{"compound": "monoclinic Na2Fe(O2)(PO4)", "space_group": "P2_1/m", "method": "r2SCAN+U", "unit-cell volume (20 atoms) [Å³]": 223.0}
{"compound": "carobbiite (KF)", "method": "PBE+D3(BJ)", "cell volume V [Å³]": 153.4, "number of atoms in the cell": 8}
{"compound": "tetragonal Mo2VSi2", "space_group": "P4/mbm", "method": "PET-MAD-S 1.6 (machine-learned potential)", "cell volume V (10 atoms) [Å³]": 138.9, "volume per atom [Å³]": 13.89}
{"compound": "monoclinic Ta3VSe10", "space_group": "Pm", "method": "revPBE", "volume of the conventional unit cell [Å³]": 396.8, "number of formula units Z": 1, "volume per atom [Å³]": 28.34}
{"compound": "monoclinic Sr2Ag2ZrSe2S3", "space_group": "C2/m", "method": "DFT-PBEsol", "unit-cell volume [Å³]": 457.2, "number of atoms in the cell": 20}
{"compound": "moncheite (PtTe2)", "method": "rev-vdW-DF2", "cell volume V (3 atoms) [Å³]": 78.95, "volume per atom [Å³]": 26.32}
{"compound": "trigonal HgPbS", "space_group": "P3m1", "method": "SCAN+rVV10", "volume of the conventional unit cell [Å³]": 83.86, "number of atoms in the cell": 3, "volume per atom [Å³]": 27.95}
{"compound": "monoclinic CF4", "space_group": "C2/c", "method": "PET-OMAD-S+D3(BJ) (machine-learned potential)", "unit cell volume [Å³]": 296.5, "number of formula units Z": 4}
{"compound": "SrRh5P2", "space_group": "Immm", "method": "DFT-PBEsol", "volume of the unit cell [Å³]": 247.2, "number of formula units Z": 2}
{"compound": "CsSbO3", "space_group": "Fd-3m", "method": "r2SCAN+rVV10", "unit cell volume (Z = 16) [Å³]": 1261, "volume per atom [Å³]": 15.76}
{"compound": "trigonal Ti3Nb3C4Si2", "space_group": "P3m1", "method": "DFT-PBEsol", "unit-cell volume [Å³]": 147.4, "number of atoms in the cell": 12}
{"compound": "orthorhombic NiZnSi", "space_group": "Pnma", "method": "DFT-r2SCAN", "unit-cell volume (12 atoms) [Å³]": 158.8}